According to PBEsol, Ir2Pb (Pnma) has a unit cell volume (Z = 4) of 203.0 Å³.
At the PBEsol level, WC-type MoN (P-6m2) shows a unit cell volume of 19.75 Å³ and a number of atoms in the cell of 2.
At the r²SCAN-L level, Cu3Ti (Fm-3m) shows a unit cell volume of 205.8 Å³, a number of atoms in the cell of 16 and a volume per atom of 12.86 Å³.
At the PBEsol level, Y2MnRh2 (Immm) shows a unit cell volume (Z = 2) of 193.3 Å³ and a volume per atom of 19.33 Å³.
According to PBE, CsCa2Au2 (I4/mmm) has a unit cell volume of 338.2 Å³ and a number of atoms in the cell of 10.
According to SevenNet-l3i5 (machine-learned potential), Sc2MnCuGe4 (Amm2) has a unit cell volume (Z = 2) of 260.5 Å³.
According to r²SCAN+D4, 3R-LaCuO2 has a unit cell volume (hexagonal axes, 12 atoms) of 215.5 Å³.
At the SevenNet-0 (machine-learned potential) level, MgCd3In2Bi2 (Fmmm) (remark: doubtful: it relaxed to a cell whose proportions differ from the given one's by over 8%) shows a unit cell volume (32 atoms) of 868.9 Å³.
At the HSE06 level, TiMo5Si4 (P4/mmm) shows a unit cell volume (Z = 1) of 142.3 Å³.
At the r²SCANh level, AgCuAl2S4 (I-42m) shows a unit cell volume (16 atoms) of 315.4 Å³.
At the rVV10 level, FrRb2Ag3P2 (R-3m) shows a unit cell volume (hexagonal axes) of 719.8 Å³, a number of formula units Z of 3 and a volume per atom of 29.99 Å³.
At the r²SCAN+rVV10 level, NaSrAsS4 (Ama2) shows a unit cell volume (Z = 4) of 684.9 Å³.
According to r²SCAN+D4, Cu2SO4 (Fddd) has a unit cell volume (56 atoms) of 685.8 Å³.
At the HSE06 level, Y2ScInN4 (Pmm2) shows a unit cell volume of 105.8 Å³, a number of formula units Z of 1 and a volume per atom of 13.23 Å³.
According to HSE06+D3, C7H7NO3Te (P-1) has a unit cell volume (38 atoms) of 414.0 Å³.
At the PBEsol level, LiCuHgPbTe4 (I-4) shows a unit cell volume of 504.2 Å³ and a number of atoms in the cell of 16.
According to PET-OMat-S (machine-learned potential), KVBr6 (C2/m) has a unit cell volume of 587.1 Å³ and a number of formula units Z of 2.
At the rev-vdW-DF2 level, GeI2 (R-3m) shows a unit cell volume (hexagonal axes, Z = 3) of 323.0 Å³.
According to PET-MAD-S 1.6 (machine-learned potential), Hf2ZnCd (P4/mmm) (remark: doubtful: it relaxed to a cell whose proportions differ from the given one's by over 8%) has a unit cell volume of 76.45 Å³, a number of formula units Z of 1 and a volume per atom of 19.11 Å³.
At the HSEsol level, CdIn2GeN4 (I-42m) shows a unit cell volume of 222.9 Å³, a number of formula units Z of 2 and a volume per atom of 13.93 Å³.
At the r²SCAN+rVV10 level, Sc3InN4 (Cmmm) shows a unit cell volume of 187.5 Å³ and a number of atoms in the cell of 16.
At the optB86b-vdW level, BeHCO (P3m1) shows a unit cell volume of 50.96 Å³ and a number of atoms in the cell of 8.
At the HSE06+D3 level, Ga3Sb(NO2)4(NO3)16 (I-4) shows a unit cell volume (160 atoms) of 2146 Å³.
At the r²SCAN+D4 level, Hg4O2BrF (P-1) shows a unit cell volume of 319.2 Å³ and a number of atoms in the cell of 16.